- Ir$_{3}$Ge (I4/mcm, No. 140), (101) surface, outermost layer Ir, subsurface IrGe: r2SCAN meta-GGA E$_{vac}$ − E$_{F}$ 4.98 eV
- W4Mo5 (I4/mmm): r2SCAN meta-GGA Fermi-level DOS projected onto W 5d orbitals (per eV per W atom) 0.34, Fermi-level DOS projected onto Mo 4d orbitals (per eV per Mo atom) 0.42
- CaMg$_{2}$Sb$_{2}$(0001)/CaCl$_{2}$(110) stack: r²SCAN+rVV10 with HSE06 band edges valence band step from CaCl$_{2}$ to CaMg$_{2}$Sb$_{2}$ 4.91 eV, conduction band step from CaCl$_{2}$ to CaMg$_{2}$Sb$_{2}$ -0.962 eV
- Ca$_{2}$LaSbO$_{6}$ (P2$_{1}$/c, No. 14): r2SCAN meta-GGA C$_{11}$ 213 GPa, C$_{12}$ 106 GPa, C$_{13}$ 78.9 GPa, C$_{22}$ 245 GPa, C$_{23}$ 72.7 GPa, C$_{33}$ 211 GPa
- crichtonite-type BaMn$_{3}$Ti$_{18}$O$_{38}$: r²SCAN+U crystallographic density D$_{x}$ 4.46 g/cm³, decomposition energy ΔE$_{d}$ (compound minus competing phases) -1 meV atom⁻¹
- Ba$_{6}$S$_{5}$F (C2/m, No. 12): r²SCAN+rVV10 (remark: metallic, and in good metals electrons carry most of the heat) B/G 1.81, longitudinal sound velocity v$_{L}$ 4.11 km s⁻¹, S-wave velocity V$_{S}$ 2.32 km s⁻¹, average elastic wave velocity v$_{m}$ 2.58 km s⁻¹, θ$_{Debye}$ 245 K, minimum lattice thermal conductivity κ$_{min}$ 0.50 W/(m K)
- Y3Zn3Ga8 (Immm): r2SCAN meta-GGA Drude plasma energy ħΩ_p 4.23 eV, Fermi velocity v$_{F}$ (rms) 6.28 ×10⁵ m/s, resistivity–mean free path product (ρλ) 18.9 ×10⁻¹⁶ Ω m², ħω_p,min 3.93 eV, maximum plasma frequency 4.56 eV, ρ × λ (best axis) 16.3 ×10⁻¹⁶ Ω m²
- Cd5SSe2Te2 (R3m): Stillinger-Weber (force field) elastic stiffness constant C$_{44}$ 24.73 GPa, ν (Hill average) 0.274, polycrystalline longitudinal sound velocity 3.833 km s⁻¹, transverse acoustic velocity v$_{T}$ in polycrystalline form 2.140 km s⁻¹, Debye temperature (elastic) 229.7 K
- Y$_{4}$N$_{2}$SeS$_{2}$ (C2/m, No. 12): r2SCAN meta-GGA √⟨u²⟩ per Cartesian component for Y at 298 K 0.074 Å, √⟨u²⟩ per Cartesian component for N at 298 K 0.080 Å, √⟨u²⟩ per Cartesian component for Se at 298 K 0.076 Å, √⟨u²⟩ per Cartesian component for S at 298 K 0.097 Å
- YIrIn (P$\bar{6}$2m, No. 189): r2SCAN meta-GGA mean atoms-in-molecules (AIM) basin volume for Y 15.2 Å^3, mean atoms-in-molecules (AIM) basin volume for Ir 28.1 Å^3, mean atoms-in-molecules (AIM) basin volume for In 20.4 Å^3
- RbSbTeO$_{6}$ (Imma, No. 74): HSE06 hybrid DFT BTE-calculated a-axis lattice thermal conductivity κ$_{L}$ at T = 300 K at the HSE06 level 3.78 W/(m K), b-axis lattice thermal conductivity at 300 K (HSE06, phonon BTE) 3.73 W/(m K), c-axis lattice thermal conductivity at 300 K from the Boltzmann transport equation with HSE06 4.07 W/(m K), phonon mean free path at 50% cumulative lattice thermal conductivity at 300 K (BTE, HSE06) 10.1 nm, isotopically pure mean κ$_{L}$ at 300 K (HSE06, BTE) 3.89 W/(m K), four-phonon scattering rate normalized to the total rate for heat-carrying phonons at 300 K (BTE at the HSE06 level) 20.8 %
- Ca$_{2}$SbF (Cmce, No. 64): r²SCAN+rVV10 energy above the convex hull 83 meV atom⁻¹, atomisation energy per atom 4.33 eV/atom, crystallographic density D$_{x}$ 3.70 g/cm³, formation energy with SOC -2.306 eV/atom